Calculated properties

AuPd5As (space group P4/mmm) was studied in DFT (r2SCAN), where its energy above hull (E_hull) equals 15 meV atom⁻¹, its E_coh per atom equals 4.08 eV atom⁻¹, its N(E_F) equals 0.43 per eV per atom, its bare linear specific-heat coefficient γ_b equals 7.00 mJ/(mol K²), its density equals 11.91 g/cm³ and its heat of formation with spin-orbit effects included equals -0.248 eV atom⁻¹.